First-principles data

[HISS] CuAuHgSiSe4 [I-4]: calculated E_gap = 1.03 eV
[r2SCAN+rVV10] triclinic AgPdTe3 [P-1]: average Bader charge of Ag = 0.11 e, average Bader charge of Pd = -0.15 e, average Bader charge of Te = 0.01 e